Calculated properties

We ran DFT-r2SCAN on HfCu2Ag (space group Fm-3m) and found that its shortest Cu–Ag bond length is 2.70 Å and its shortest Hf–Cu bond length is 2.70 Å.
We ran DFT-r2SCAN on CaTi(BO3)2 (space group R-3) and found that its shortest B–O bond length is 1.37 Å, its shortest Ti–O bond length is 1.96 Å and its shortest Ca–O bond length is 2.39 Å.
We ran DFT-r2SCAN on Rh5Ir4 (space group I4/mmm) and found that its shortest Ir–Ir bond length is 2.66 Å and its shortest Rh–Rh bond length is 2.69 Å.
We ran DFT-r2SCAN on Ca12Zn6Sn (space group Im-3) and found that its shortest Zn–Zn bond length is 2.50 Å, its shortest Ca–Zn bond length is 2.97 Å and its shortest Ca–Sn bond length is 3.61 Å.
We ran r2SCAN+rVV10 on RbAm2Cl8 (space group C2/m) and found that its shortest Am–Cl bond length is 2.76 Å and its shortest Rb–Cl bond length is 3.31 Å.
We ran DFT-r2SCAN on Hf4SnSb7 (space group Pm) and found that its shortest Sn–Sb bond length is 2.90 Å, its shortest Hf–Sb bond length is 2.91 Å and its shortest Hf–Sn bond length is 2.93 Å.
When Rb2BaNpS4 (space group P2/m) is calculated with r2SCAN+rVV10, the shortest Np–S bond length is 2.67 Å, the shortest Ba–S bond length is 3.08 Å and the shortest Rb–S bond length is 3.25 Å.
We ran DFT-r2SCAN on RbCu3F6 (space group C2) and found that its shortest Cu–F bond length is 1.90 Å and its shortest Rb–F bond length is 2.69 Å.